Within rev-vdW-DF2, cubic Ti₃Sb is found to have a unit cell volume of 139.0 Å³, a number of atoms in the cell of 8 and a volume per atom of 17.37 Å³.

Within revPBE, AlB₂N₃ [I4̄m2] is found to have a cell volume V of 89.78 Å³ and a number of formula units Z of 2.

Within r2SCAN, Na2SrP4O12 [I-4] is found to have a unit cell volume of 511.9 Å³ and a number of atoms in the cell of 38.

USi2 [I41/amd] was studied in PET-OMat-S (machine-learned potential), where its volume of the unit cell equals 214.6 Å³ and its number of formula units Z equals 4.

Within r2SCAN, Zr₃₆CrGe₁₇N₁₈ [P6̄m2] is found to have a volume of the conventional unit cell (72 atoms) of 1144 Å³ and a volume per atom of 15.89 Å³.

Within r2SCAN, Ti₂WN₃ [P6̄2m] is found to have a unit cell volume (Z = 1) of 58.74 Å³.

Within r2SCAN+rVV10, BiAl₃S₃ [R3m] is found to have a unit cell volume (hexagonal axes, 21 atoms) of 496.0 Å³.

SrGeCl₄ [P2/c] was studied in vdW-DF-cx, where its unit cell volume (12 atoms) equals 316.0 Å³.